{"formula": "InAl7N8", "sg": "Cm", "case": "Mg on Al's site, site 2a at 0.09 0 0.67", "xc": "HSE06", "remark": "further charges may be stable", "(-1/0) charge transition level above the VBM [eV]": 0.62, "(-1/0) charge transition level below the CBM [eV]": 3.93}
{"formula": "non-crystalline (HfO2)0.78(Lu2O3)0.22", "xc": "r²SCAN+rVV10", "remark": "a learned potential made the glass", "mass density ρm [g/cm3]": 9.46}
{"formula": "Sr3S2Te", "sg": "P-3m1", "xc": "PET-OMAD-S (machine-learned potential)", "lowest optical phonon frequency at Γ (imaginary shown as negative) [cm-1]": 76.71, "lattice thermal conductivity (κxx + κyy + κzz)/3 at 300 K [W/(m·K)]": 3.758, "basal-plane (⊥ c) lattice thermal conductivity at T = 300 K [W/(m·K)]": 3.815, "c-axis lattice thermal conductivity at 300 K [W/(m·K)]": 3.644, "direction-averaged lattice contribution to the thermal conductivity at 300 K with every element isotopically pure [W/(m·K)]": 3.796}
{"formula": "InBeTlF4", "sg": "P21/m", "xc": "r2SCAN", "energy separation ΔE to the next valence band [eV]": 2.45}
{"formula": "Au2MgBa5", "sg": "I4/mcm", "xc": "r2SCAN", "DOS at the Fermi level (SOC included) [per eV per atom]": 0.91}
{"formula": "C6H4I2N2O2", "sg": "P21/c", "xc": "r²SCAN+rVV10", "formation energy relative to the convex hull [meV atom⁻¹]": 479, "cohesive energy per atom [eV/atom]": 4.59, "crystallographic density Dx [g/cm3]": 2.85, "formation energy with SOC [eV/atom]": 0.028}
{"formula": "NaFeSe2O8", "sg": "C2/m", "xc": "r²SCAN+U", "Na phonon band center [cm-1]": 153, "Fe phonon band center [cm-1]": 240, "Se phonon band center [cm-1]": 336, "O phonon band center [cm-1]": 449}
{"formula": "CuDy3SiS7", "sg": "P63", "case": "300 K", "xc": "r2SCAN", "lattice component of thermal conductivity (κl) [W/(m·K)]": 2.1, "kL (no isotope scattering) [W/(m·K)]": 2.1, "κph with boundary scattering for 100 nm grains [W/(m·K)]": 1.4, "lattice thermal diffusivity [mm²/s]": 1.1, "isochoric heat capacity per unit volume [MJ/(m³ K)]": 1.85, "specific-heat-weighted anharmonic phonon linewidth in percent of frequency": 1.7}
{"formula": "rutile GeO2", "sg": "P42/mnm", "case": "under +4.5% shear between [001] and [110]", "xc": "PET-OMat-S+D3(BJ) (machine-learned potential)", "strain energy per atom [meV atom⁻¹]": 8.448, "shear component of the stress tensor [GPa]": 6.216}
{"formula": "ZnMgCa3", "sg": "Cmcm", "xc": "r2SCAN", "average volume of calcium atoms by Bader partitioning [Å3]": 19.6, "average volume of magnesium atoms by Bader partitioning [Å3]": 46.5, "average volume of zinc atoms by Bader partitioning [Å3]": 47.9}
{"formula": "ZrPoO", "sg": "P4/nmm", "xc": "r²SCAN+rVV10", "formation energy relative to the convex hull [meV atom⁻¹]": 24, "cohesive energy per atom [eV/atom]": 6.01, "crystallographic density Dx [g/cm3]": 8.31, "formation energy with SOC [eV/atom]": -2.189}
{"formula": "L12 Pt3Ni", "sg": "Pm-3m", "xc": "HSE06", "calculated bandgap [eV]": 0.00}
{"formula": "Co2TaB3", "sg": "Pnma", "xc": "r2SCAN", "Ta 5d PDOS at EF (states/eV/Ta atom)": 0.40, "Co 3d PDOS at EF (states/eV/Co atom)": 0.68, "B 2p PDOS at EF (states/eV/B atom)": 0.085}
{"formula": "SnRb2O2S", "sg": "Cmcm", "xc": "r2SCAN", "formation energy relative to the convex hull [meV atom⁻¹]": 0.0, "cohesive energy per atom [eV/atom]": 3.84, "crystallographic density Dx [g/cm3]": 4.34, "formation energy with SOC [eV/atom]": -1.607}
{"formula": "Co2LaGe2", "sg": "I4/mmm", "xc": "r2SCAN", "compression modulus [GPa]": 105}
{"formula": "RuPSe", "sg": "P21/c", "case": "p-type conduction", "xc": "r²SCAN + SOC", "remark": "The undoped crystal's own electrons and holes change the coefficient by 10 μV/K or more up to 10¹⁹ per cm³ at 600 K and up to 10²⁰ at 900 K, and the second set's often at heavier doping and lower temperature too. Those values hang on the gap, and on giving electrons and holes the same relaxation time. r2SCAN usually makes a gap too narrow. HSE06 gives these bands a gap of 0.81 eV", "peak thermoelectric power factor per relaxation time at 300 K [×10¹⁰ W/(m K² s)]": 4.9, "peak thermoelectric power factor per relaxation time at 600 K [×10¹⁰ W/(m K² s)]": 16, "peak thermoelectric power factor per relaxation time at 900 K [×10¹⁰ W/(m K² s)]": 32}
{"formula": "IrLuSi", "sg": "Pnma", "xc": "HSE06 + SOC", "thermoelectric power of the undoped crystal parallel to the a axis at 300 K [μV K⁻¹]": -35, "thermoelectric power of the undoped crystal parallel to the a axis at 600 K [μV K⁻¹]": -62, "thermoelectric power of the undoped crystal parallel to the a axis at 900 K [μV K⁻¹]": -77, "Sb (undoped, 300 K) [μV K⁻¹]": -16, "Sb (undoped, 600 K) [μV K⁻¹]": -29, "Sb (undoped, 900 K) [μV K⁻¹]": -35}
{"formula": "Ag5Al3", "sg": "I4mm", "case": "Li substituting for Ag (site 2 of 4), 20% Li", "xc": "HISS", "density of states within about 0.4 eV of the Fermi energy [states/eV per atom]": 0.197}
{"formula": "NiP2O7", "sg": "P21", "xc": "r²SCAN+U", "formation energy relative to the convex hull [meV atom⁻¹]": 193, "crystallographic density Dx [g/cm3]": 3.41}
{"formula": "Al3Ni2Ce", "sg": "P6/mmm", "xc": "LDA", "formation energy from the elements [eV/atom]": -0.58}
{"formula": "rutile CrO2", "sg": "P42/mnm", "xc": "r²SCAN+U", "shortest Cr–O bond length [Å]": 1.89}
{"formula": "AlGa2Ca", "sg": "Pnma", "xc": "r2SCAN", "ρλ product along the least favorable axis [×10⁻¹⁶ Ω m²]": 75.8}
{"formula": "Ga2Zn2La2Sr", "sg": "R-3m", "xc": "r2SCAN", "Sr 4d PDOS at EF (states/eV/Sr atom)": 0.26, "La 5d PDOS at EF (states/eV/La atom)": 0.31, "La 4f PDOS at EF (states/eV/La atom)": 0.057, "Zn 3d PDOS at EF (states/eV/Zn atom)": 0.004, "Ga 4s PDOS at EF (states/eV/Ga atom)": 0.007, "Ga 4p PDOS at EF (states/eV/Ga atom)": 0.064}
{"formula": "SbAuF6", "sg": "R-3", "xc": "PBEsol", "V/N [Å³/atom]": 16.5}
{"formula": "U3Si", "sg": "I4/mcm", "case": "(101) surface, 7.3 Å film", "xc": "PBEsol", "density of states within about 0.2 eV of the Fermi energy [states/eV per atom]": 2.877}
{"formula": "Cs2TlRhCl6", "sg": "Fm-3m", "case": "Br substituting for Cl, 1 in 24", "xc": "r2SCAN", "length of lattice vector a [Å]": 10.72, "mean dopant–nearest-neighbour distance [Å]": 2.474, "change in average atomic volume [%]": 0.665}
{"formula": "Mo2CsScO8", "sg": "P-3m1", "xc": "r2SCAN", "V/N [Å³/atom]": 19.9}
{"formula": "AlZnIrCa", "sg": "Amm2", "xc": "r2SCAN", "ρλ product along the least favorable axis [×10⁻¹⁶ Ω m²]": 53.6}
{"formula": "Tl2Li5", "sg": "R-3m", "xc": "r2SCAN", "superconducting transition temperature for μ* = 0.10 [K]": 2.0, "superconducting transition temperature for μ* = 0.16 [K]": 0.81}
{"formula": "B1 KF", "xc": "r2SCAN", "G [GPa]": 18.2, "elastic modulus [GPa]": 46.5, "Poisson's ratio": 0.28, "crystallographic density Dx [g/cm3]": 2.57, "bulk modulus B [GPa]": 35.4, "universal elastic anisotropy index": 1.1, "experiment": "shear modulus = 16.7 GPa (NaCl structure, polycrystal, 298 K, Voigt-Reuss-Hill average of single-crystal constants, from single-crystal elastic constants), Young's modulus = 41 GPa, Poisson's ratio = 0.275 (NaCl structure, polycrystal, 298 K, Voigt-Reuss-Hill average of single-crystal constants, from single-crystal elastic constants), density = 2.48 g/cm³ (cubic, 298 K), bulk modulus = 31.8 GPa (cubic, single crystal, 295 K, derived from single-crystal elastic constants)"}
{"formula": "KHfS2F", "sg": "P21/m", "case": "Cl on S's site, site 2e at 0.66 0.25 0.37, in the growth that favours it most", "xc": "r²SCAN with HSE06 band edges", "formation energy with the Fermi level at midgap [eV]": -0.50}
{"formula": "GaN", "case": "Si(Ga)-B(Ga)", "xc": "HSE06", "remark": "shallow levels aren't counted", "charge state with the lowest formation energy at every EF in the gap [e]": 1}